Computed values

- Li₄P₂S₆ [P3̄m1], Se_S center, site multiplicity 6, Wyckoff letter i, coordinates 0.23, 0.77, 0.24: r²SCAN with HSE06 band edges (remark: further charges may be stable) trap level E_t − E_v (0/+) 0.30 eV, trap depth E_c − E_t (0/+) 3.42 eV